{"compound": "AgTi3S3", "space_group": "P63/mmc", "method": "LDA", "cell volume V [Å³]": 248.4, "number of atoms in the cell": 14, "volume per atom [Å³]": 17.74}
{"compound": "TaW2Si2C5", "space_group": "P3m1", "method": "HSE", "cell volume V (Z = 1) [Å³]": 119.9}
{"compound": "Tl3SiF7", "space_group": "P4/mbm", "method": "GGA-PBEsol", "cell volume V (Z = 2) [Å³]": 359.2}
{"compound": "InAl3As3Sb", "space_group": "Cm", "method": "GGA-PBEsol", "remark": "doubtful: two programs disagree under PBEsol", "cell volume V [Å³]": 409.5, "number of atoms in the cell": 16}
{"compound": "Ga2NbTi3", "space_group": "P-3m1", "method": "r²SCAN", "cell volume V (6 atoms) [Å³]": 96.66}
{"compound": "ScKSeS", "space_group": "P2/m", "method": "r²SCAN+rVV10", "cell volume V (8 atoms) [Å³]": 193.8}
{"compound": "Ge2SnSe2Te2", "space_group": "C2/m", "method": "r²SCAN+rVV10", "remark": "doubtful: it relaxed to a cell whose proportions differ from the given one's by over 8%", "cell volume V [Å³]": 393.2, "number of formula units Z": 2}
{"compound": "In2SeS", "space_group": "P2/m", "method": "SevenNet-0+D3(BJ) (machine-learned potential)", "cell volume V [Å³]": 224.7, "number of atoms in the cell": 8}
{"compound": "NbVCN", "space_group": "P-6m2", "method": "PET-MAD-S 1.6 (machine-learned potential)", "cell volume V (4 atoms) [Å³]": 46.85}
{"compound": "SrMg3", "space_group": "Fm-3m", "method": "r²SCAN-L", "cell volume V (Z = 4) [Å³]": 440.9}
{"compound": "Ir2O3", "space_group": "R-3c", "method": "r²SCAN", "cell volume V (hexagonal axes) [Å³]": 329.8, "number of atoms in the cell": 30, "volume per atom [Å³]": 10.99}
{"compound": "TlLaO3", "space_group": "Pnma", "method": "r²SCAN", "cell volume V (Z = 4) [Å³]": 304.0}
{"compound": "SrCu2SiS4", "space_group": "I-42m", "method": "MACE-MPA-0 (machine-learned potential)", "remark": "doubtful: it relaxed to a cell whose proportions differ from the given one's by over 8%", "cell volume V (16 atoms) [Å³]": 329.3}
{"compound": "Co2BeSi", "space_group": "Fm-3m", "method": "GGA-PBE", "cell volume V [Å³]": 155.1, "number of atoms in the cell": 16, "volume per atom [Å³]": 9.696}
{"compound": "RuPd2CoGe8", "space_group": "C2", "method": "PET-OMat-S (machine-learned potential)", "cell volume V [Å³]": 399.1, "number of atoms in the cell": 24, "volume per atom [Å³]": 16.63}
{"compound": "TiNi", "space_group": "P21/m", "method": "GGA-PBEsol", "remark": "doubtful: it relaxed to a cell whose proportions differ from the given one's by over 8%", "cell volume V [Å³]": 53.14, "number of formula units Z": 2, "volume per atom [Å³]": 13.29}
{"compound": "hcp rubidium", "method": "PET-OMAD-S (machine-learned potential)", "cell volume V [Å³]": 172.9, "number of atoms in the cell": 2}
{"compound": "NdGaO3", "space_group": "Pm-3m", "method": "MACE-MPA-0 (machine-learned potential)", "cell volume V [Å³]": 58.51, "number of atoms in the cell": 5}
{"compound": "Al3V2Nb", "space_group": "C2/m", "method": "HISS", "cell volume V (12 atoms) [Å³]": 177.9, "volume per atom [Å³]": 14.82}
{"compound": "Al3InN3P", "space_group": "Pm", "method": "GGA-PBEsol", "cell volume V [Å³]": 109.5, "number of formula units Z": 1, "volume per atom [Å³]": 13.68}
{"compound": "smithsonite (zinc carbonate)", "space_group": "R-3c", "method": "PBEsol+D3(BJ)", "cell volume V (hexagonal axes, Z = 6) [Å³]": 276.2}
{"compound": "brownmillerite dicalcium ferrite", "method": "RPBE", "cell volume V [Å³]": 469.8, "number of atoms in the cell": 36}
{"compound": "cadmium zirconate (CdZrO3)", "space_group": "Pnma", "method": "vdW-DF2", "cell volume V [Å³]": 273.0, "number of formula units Z": 4}
{"compound": "Ba4Ge2Te5Se3", "space_group": "P1", "method": "r²SCAN+rVV10", "cell volume V (14 atoms) [Å³]": 489.4}